formula; symmetry; case; theory; result
MgCo6As2P2; #38; -; DFT-r2SCAN; "P 3p PDOS per atom integrated over occupied states 3.8; phosphorus 3p band centre (filled states only, Fermi level at zero) -5.63 eV"
Sr2Cu2CoO2S2; #139; (1 0 3) surface plane, half a plane of OS2 termination above Cu, from the bulk band edges; DFT-HSE06; E_vac − E_VBM 4.93 eV
InSiTe3; #12; two-dimensional structure, 2-layer; MACE-MPA-0+D3(BJ) (machine-learned potential); cleaving energy 0.40 J m-2
Ti3VC2Sb2; P3m1; -; DFT-PBEsol; "lowest zone-center optical phonon frequency (negative if imaginary) 84.43 cm-1; e-ph resistivity at 300 K (I ∥ ab) 15.69 μΩ-cm; phonon-limited electrical resistivity ρc at 300 K 45.46 μΩ-cm; total EPC strength λ 0.334; mean free path of electrons at 300 K 6.875 nm"